Simulation summary

1. Al6PtRu5 (Immm, no. 71): r2SCAN meta-GGA unscreened plasma energy of free electrons 5.59 eV, least unscreened plasma energy over polarisations 5.07 eV, lowest plasmon 23.23 eV, sunlight absorbed by an opaque piece 39 %, daylight through a 10 nm film 48 %, width of hyperbolic range 0.00 eV
2. Br8H2RbSb (P-1, no. 2): HSE06 hybrid DFT theoretical band gap 2.05 eV
3. PbI2 on MoSeTe: r2SCAN+rVV10 with HSE06 band edges electron barrier from the lower sheet into the upper -0.849 eV
4. BiF6LiZn (P-31c, no. 163): r2SCAN meta-GGA field gradient Vzz (Li) -0.024 ×10²¹ V/m², field gradient's asymmetry (Li) 0.00, quadrupole coupling size (Li) 0.024 MHz, highest NQR line (Li) 0.012 MHz, field gradient Vzz (Bi) -5.68 ×10²¹ V/m², field gradient's asymmetry (Bi) 0.00
5. ordered Mg0.5Zn0.5S (R3m, no. 160), ε_biax = -1.5% in the (0001) plane: TM volume 20.4 Å³/atom
6. MgHgS2 (C2/c): r2SCAN meta-GGA bulk modulus 30 GPa
7. In6O12Te(21-34) (R-3, no. 148), outermost layer O, subsurface In6TeO10: r2SCAN meta-GGA filled surface states above valence top 1.17 eV, empty surface states below conduction bottom 0.14 eV, tensile surface stress averaged over directions 0.9 N/m
8. NaBa2NpO6 (C2/m): r2SCAN meta-GGA volume 15.9 Å³/atom